Simulation summary

crystal  symmetry  system  method  result
Sr3WO6 (tristrontium tungstate)  C2/m  electrons  r2SCAN with spin–orbit coupling  largest ratio of power factor to scattering time at 300 K 13 ×10¹⁰ W/(m K² s); largest ratio of power factor to scattering time at 600 K 30 ×10¹⁰ W/(m K² s); largest ratio of power factor to scattering time at 900 K 38 ×10¹⁰ W/(m K² s)
Tl2TcI2Cl4  C2/m  -  r2SCAN+rVV10  enthalpy of formation -0.97 eV/atom
C7H4N2O2Se  P21  -  r2SCAN+rVV10  calculated direct band gap 2.24 eV
Ca2Pd2In  Immm  -  PET-OMAD-S (machine-learned potential)  B_0 66 GPa
La2IrPt4Ga3  P-4m2  -  r²SCAN  worst-axis ρ_0λ 22.8 ×10⁻¹⁶ Ω m²
Sm2Ru5Ga9  I4/mmm  -  r²SCAN  optical absorption per unit volume of a small spherical particle in water between 400 and 700 nm 13 μm²/μm³; optical absorption per unit volume of a small spherical particle in water between 700 and 1350 nm 3.6 μm²/μm³
CdCu2GeTeSe3  Cm  on the lattice of MgCu2GeTeSe3  r²SCAN  average nearest-neighbor distance ⟨d_NN⟩ 2.448 Å; mean bond length between the Cd site and its 4 nearest neighbours 2.692 Å
La3ZnSn2  P4/mmm  -  PET-MAD-S 1.6 (machine-learned potential)  mean atomic volume 29.0 Å^3/atom